Crystal & Method & S–O nearest-neighbor distance [angstrom] & Li–O nearest-neighbor distance [angstrom] & K–O nearest-neighbor distance [angstrom] \\
\hline
trigonal KLiSO4 & r2SCAN & 1.48 & 1.90 & 2.84 \\